Calculated properties

Crystal & Symmetry & System & Method & Remark & Result \\
\hline
orthorhombic PdTeSe & Pmn21 & - & r2SCAN meta-GGA & - & atomic volume 23 Å³/atom \\
orthorhombic Pb2NiWO6 (lead nickel tungstate) & Pnma & - & r²SCAN+U & - & net spin moment 0.0 μB per atom \\
Si (silicon) & - & tungsten interstitial migration, diamond-cubic, q=0 & CCSD(T) embedded in RPA+ & At the highest saddle the closed shell isn't the lowest electronic state; If the spin changes on the way, to 2 unpaired electrons, the barrier in r2SCAN could be as low as 2.33 eV; If the spin changes on the way, to 2 unpaired electrons, the barrier in HSE06 could be as low as 2.27 eV; If the spin changes on the way, to 4 unpaired electrons, the barrier in r2SCAN in the smaller cell could be as low as 2.49 eV & barrier to long-range migration in 3D 2.78 eV \\
monoclinic SrGe(AsO4)2 & C2/m & - & r²SCAN shifted to the HSE06 gap & - & static refractive index n(0) 1.75; high-frequency dielectric constant 3.05; RI at 589 nm 1.77; long-wavelength Δn 0.054; refractive-index anisotropy at 589 nm 0.056; Abbe number 52 \\
coulsonite (FeV2O4) & - & - & vdW-DF3-opt2 & - & rigidity modulus μ of the isotropic aggregate 44.0 GPa; orientation-averaged Young's modulus 122 GPa; isotropic Poisson ratio ν 0.393; stiffness matrix element C11 236 GPa; stiffness matrix element C12 168 GPa; stiffness matrix element C13 168 GPa \\
cubic CaSc2O4 (calcium scandate) & Fd-3m & lithium atom occupying a calcium lattice site (Li_Ca) & DD-RSH-CAM & further charges may be stable & (+/0) thermodynamic transition level below the conduction band edge 6.04 eV; (0/−) thermodynamic transition level above the valence band edge 2.11 eV; (0/−) thermodynamic transition level below the conduction band edge 5.28 eV \\
Ba2La2CoTe2O12 & R-3 & (01-15) surface, ending in LaO2 over Ba, from the bulk band edges & r²SCAN+U & - & surface electron affinity χ 1.8 eV \\
tetragonal Rb2KWS4 & I-4 & - & r²SCAN+rVV10 & - & cohesion energy calculated with SO coupling 3.92 eV atom⁻¹ \\